K3InCl6 [Fm-3m] | DFT-LDA | volume of the unit cell: 1178 Å³ | number of atoms in the cell: 40 | volume per atom: 29.45 Å³
B2PSb [R3m] | PET-MAD-S 1.6 (machine-learned potential) | volume of the unit cell (hexagonal axes): 176.7 Å³ | number of formula units Z: 3
WCrTe4 [P-6m2] | rev-vdW-DF2 | conventional cell volume: 153.2 Å³ | number of formula units Z: 1
CaNi5 [F-43m, #216] | r2SCAN meta-GGA | cell volume V: 314.9 Å³ | number of formula units Z: 4 | volume per atom: 13.12 Å³
Fe4Ir4Mn4Al3Ga [P-43m, #215] | DFT (PBEsol) | volume of the conventional unit cell: 205.4 Å³ | number of formula units Z: 1
6H-zinc(II) sulfide [P63mc, #186] | Stillinger-Weber (force field) | unit cell volume: 237.0 Å³ | number of formula units Z: 6 | volume per atom: 19.75 Å³
NaBaTa2O6 [P4/mmm, #123] | BEEF-vdW | unit cell volume: 134.1 Å³ | number of atoms in the cell: 10 | volume per atom: 13.41 Å³
brucite MgH2O2 | PBE+D3(BJ) | unit cell volume (5 atoms): 39.83 Å³ | volume per atom: 7.966 Å³
iron digermanide [I4/mcm, #140] | DFT (PBEsol) | cell volume (12 atoms): 164.9 Å³
copper(I) arsenide [Pm-3n, #223] | SevenNet-0 (machine-learned potential) | unit-cell volume (Z = 2): 106.6 Å³
ordered SnHf0.25Zr0.75S3 [Pm, #6] | r2SCAN meta-GGA | conventional cell volume: 496.9 Å³ | number of atoms in the cell: 20 | volume per atom: 24.85 Å³
Ga2AlAsSb2 [Imm2, #44] | PET-MAD-S 1.6 (machine-learned potential) | conventional cell volume (12 atoms): 322.6 Å³
Pb3WO5BrCl [Cmcm, #63] | r2SCAN+SOC | volume of the conventional unit cell: 840.1 Å³ | number of formula units Z: 4
W2AlSb3 [P-4m2] | DFT (PBEsol) | volume of the unit cell (6 atoms): 115.6 Å³ | volume per atom: 19.26 Å³
body-centered cubic elemental silver | AM05 | unit cell volume (2 atoms): 33.54 Å³
tetragonal BaO2 [I4/mmm] | PET-OMat-S (machine-learned potential) | unit cell volume (Z = 2): 103.7 Å³ | volume per atom: 17.28 Å³